Calculated properties

Compound & Symmetry & Theory & Result \\
\hline
La$_2$Pt$_4$ZnSb$_3$ & P-4m2 & DFT-r2SCAN & electrons per atom (filled shells, Zn 3d) 10; band centre from the Fermi level (filled shells, Zn 3d) -7.38 eV; electrons per atom (filled shells, Sb 5s) 1.5; band centre from the Fermi level (filled shells, Sb 5s) -10.47 eV; electrons per atom (filled shells, Sb 5p) 3.4; band centre from the Fermi level (filled shells, Sb 5p) -4.17 eV \\
C5H4ClNO2 & P21/c & r2SCAN+rVV10 & electrons per atom (filled shells, N 2p) 3.2; band centre from the valence band top (filled shells, N 2p) -4.63 eV; electrons per atom (filled shells, Cl 3p) 5.0; band centre from the valence band top (filled shells, Cl 3p) -4.12 eV \\
TaRhCu & Ama2 & DFT-r2SCAN & electrons per atom (filled shells, Ta 5d) 3.9; band centre from the Fermi level (filled shells, Ta 5d) -3.15 eV; electrons per atom (filled shells, Rh 4d) 8.3; band centre from the Fermi level (filled shells, Rh 4d) -3.26 eV; electrons per atom (filled shells, Cu 3d) 9.6; band centre from the Fermi level (filled shells, Cu 3d) -3.59 eV \\
Fe$_2$AlSi & Pm-3m & DFT-r2SCAN & electrons per atom (filled shells, Fe 3d) 7.2; band centre from the Fermi level (filled shells, Fe 3d) -1.58 eV; electrons per atom (filled shells, Al 3p) 2.3; band centre from the Fermi level (filled shells, Al 3p) -4.37 eV; electrons per atom (filled shells, Si 3p) 2.8; band centre from the Fermi level (filled shells, Si 3p) -4.92 eV \\
ScTiAl6 & P4/mmm & DFT-r2SCAN & electrons per atom (filled shells, Sc 3d) 2.3; band centre from the Fermi level (filled shells, Sc 3d) -2.29 eV; electrons per atom (filled shells, Ti 3d) 3.2; band centre from the Fermi level (filled shells, Ti 3d) -2.11 eV; electrons per atom (filled shells, Al 3p) 2.2; band centre from the Fermi level (filled shells, Al 3p) -4.02 eV \\
HoFe6Ga6 & Immm & DFT-r2SCAN & electrons per atom (filled shells, Ga 4p) 2.3; band centre from the Fermi level (filled shells, Ga 4p) -3.52 eV \\
Ba$_2$ZnBiAs & Cmc2$_1$ & r2SCAN+rVV10 & electrons per atom (filled shells, Ba 5p) 6.0; band centre from the Fermi level (filled shells, Ba 5p) -13.76 eV; electrons per atom (filled shells, Zn 3d) 10; band centre from the Fermi level (filled shells, Zn 3d) -7.47 eV; electrons per atom (filled shells, Bi 6s) 1.8; band centre from the Fermi level (filled shells, Bi 6s) -10.24 eV \\
CaHf$_2$Rh$_3$ & P4/mmm & DFT-r2SCAN & electrons per atom (filled shells, Hf 5d) 2.8; band centre from the Fermi level (filled shells, Hf 5d) -3.27 eV; electrons per atom (filled shells, Rh 4d) 8.4; band centre from the Fermi level (filled shells, Rh 4d) -2.96 eV \\
LiGaSeS & Cc & DFT-r2SCAN & electrons per atom (filled shells, Ga 4s) 1.0; band centre from the valence band top (filled shells, Ga 4s) -6.95 eV; electrons per atom (filled shells, Ga 4p) 1.7; electrons per atom (filled shells, Se 4p) 4.7; band centre from the valence band top (filled shells, Se 4p) -1.62 eV; electrons per atom (filled shells, S 3p) 4.8 \\
AuSeBr & Pnma & r2SCAN+rVV10 & electrons per atom (filled shells, Au 5d) 9.3; band centre from the valence band top (filled shells, Au 5d) -4.22 eV; electrons per atom (filled shells, Se 4p) 4.2; band centre from the valence band top (filled shells, Se 4p) -3.24 eV; electrons per atom (filled shells, Br 4p) 5.4; band centre from the valence band top (filled shells, Br 4p) -1.81 eV \\
KMnP$_4$O$_{12}$ & C2/m & r2SCAN+U & electrons per atom (filled shells, K 3p) 6.0; band centre from the valence band top (filled shells, K 3p) -10.67 eV; electrons per atom (filled shells, Mn 3d) 4.8; band centre from the valence band top (filled shells, Mn 3d) -3.42 eV; electrons per atom (filled shells, P 3p) 1.1; band centre from the valence band top (filled shells, P 3p) -6.09 eV \\
Cs4LaNp3O12 & I4/mmm & r2SCAN+U & electrons per atom (filled shells, Cs 5p) 5.9; band centre from the valence band top (filled shells, Cs 5p) -6.75 eV; electrons per atom (filled shells, La 5d) 1.1; band centre from the valence band top (filled shells, La 5d) -3.46 eV; electrons per atom (filled shells, La 4f) 0.2; band centre from the valence band top (filled shells, La 4f) -2.28 eV \\
La5Ga2Bi2 & Cmce & r2SCAN+rVV10 & electrons per atom (filled shells, Ga 4p) 2.3; band centre from the Fermi level (filled shells, Ga 4p) -1.05 eV; electrons per atom (filled shells, Bi 6s) 1.6; band centre from the Fermi level (filled shells, Bi 6s) -10.73 eV; electrons per atom (filled shells, Bi 6p) 3.7; band centre from the Fermi level (filled shells, Bi 6p) -2.29 eV \\
MgPd$_{15}$In$_4$ & P4/mmm & DFT-r2SCAN & electrons per atom (filled shells, Pd 4d) 9.4; band centre from the Fermi level (filled shells, Pd 4d) -2.49 eV; electrons per atom (filled shells, In 5s) 1.1; band centre from the Fermi level (filled shells, In 5s) -5.98 eV; electrons per atom (filled shells, In 5p) 1.9; band centre from the Fermi level (filled shells, In 5p) -3.61 eV \\
W$_5$Mo$_6$Al & Immm & DFT-r2SCAN & electrons per atom (filled shells, W 5d) 4.8; band centre from the Fermi level (filled shells, W 5d) -2.91 eV; electrons per atom (filled shells, Mo 4d) 5.3; band centre from the Fermi level (filled shells, Mo 4d) -2.76 eV; electrons per atom (filled shells, Al 3p) 2.3; band centre from the Fermi level (filled shells, Al 3p) -3.29 eV \\
C$_{16}$H$_{13}$NO$_3$S & P-1 & r2SCAN+rVV10 & electrons per atom (filled shells, N 2p) 3.6; band centre from the valence band top (filled shells, N 2p) -3.13 eV; electrons per atom (filled shells, S 3p) 1.5; band centre from the valence band top (filled shells, S 3p) -7.28 eV \\
C15H10BBrF2N2 & P-1 & r2SCAN+rVV10 & electrons per atom (filled shells, N 2p) 3.5; band centre from the valence band top (filled shells, N 2p) -5.57 eV; electrons per atom (filled shells, Br 4p) 5.0; band centre from the valence band top (filled shells, Br 4p) -2.65 eV; electrons per atom (filled shells, F 2p) 5.5; band centre from the valence band top (filled shells, F 2p) -4.76 eV \\
CaSn$_2$O$_2$(PO$_4$)$_2$ & Fddd & DFT-r2SCAN & electrons per atom (filled shells, Sn 5s) 0.7; band centre from the valence band top (filled shells, Sn 5s) -7.53 eV; electrons per atom (filled shells, Sn 5p) 0.9; band centre from the valence band top (filled shells, Sn 5p) -4.88 eV; electrons per atom (filled shells, P 3p) 1.0; band centre from the valence band top (filled shells, P 3p) -5.74 eV \\
PbUTe$_2$O$_8$ & P2$_1$/c & r2SCAN+rVV10 & electrons per atom (filled shells, U 5f) 2.5; band centre from the valence band top (filled shells, U 5f) -2.00 eV; electrons per atom (filled shells, Te 5s) 1.4; band centre from the valence band top (filled shells, Te 5s) -7.83 eV; electrons per atom (filled shells, Te 5p) 1.9; band centre from the valence band top (filled shells, Te 5p) -3.96 eV \\
La2Pd3In5 & Cmc21 & DFT-r2SCAN & electrons per atom (filled shells, La 5d) 2.2; band centre from the Fermi level (filled shells, La 5d) -2.37 eV; electrons per atom (filled shells, La 4f) 0.2; band centre from the Fermi level (filled shells, La 4f) -1.65 eV; electrons per atom (filled shells, Pd 4d) 9.3; band centre from the Fermi level (filled shells, Pd 4d) -3.19 eV \\
Mg$_2$NiIn$_2$ & Ibam & DFT-r2SCAN & electrons per atom (filled shells, Ni 3d) 9.0; band centre from the Fermi level (filled shells, Ni 3d) -1.82 eV; electrons per atom (filled shells, In 5s) 1.4; band centre from the Fermi level (filled shells, In 5s) -5.54 eV; electrons per atom (filled shells, In 5p) 2.7; band centre from the Fermi level (filled shells, In 5p) -3.00 eV \\
Hf2CuSi2 & C2/m & DFT-r2SCAN & electrons per atom (filled shells, Hf 5d) 3.3; band centre from the Fermi level (filled shells, Hf 5d) -2.53 eV; electrons per atom (filled shells, Cu 3d) 9.6; band centre from the Fermi level (filled shells, Cu 3d) -4.25 eV; electrons per atom (filled shells, Si 3p) 3.1; band centre from the Fermi level (filled shells, Si 3p) -3.88 eV \\
Tl$_3$Cd$_2$SbO$_6$ & C2/m & DFT-r2SCAN & electrons per atom (filled shells, Sb 5s) 0.7; band centre from the valence band top (filled shells, Sb 5s) -7.86 eV; electrons per atom (filled shells, Sb 5p) 1.1; band centre from the valence band top (filled shells, Sb 5p) -4.35 eV; electrons per atom (filled shells, O 2p) 5.1; band centre from the valence band top (filled shells, O 2p) -2.48 eV \\
Mg$_3$Ga$_8$ & Immm & DFT-r2SCAN & electrons per atom (filled shells, Ga 4s) 1.1; band centre from the Fermi level (filled shells, Ga 4s) -7.00 eV; electrons per atom (filled shells, Ga 4p) 2.5; band centre from the Fermi level (filled shells, Ga 4p) -3.74 eV \\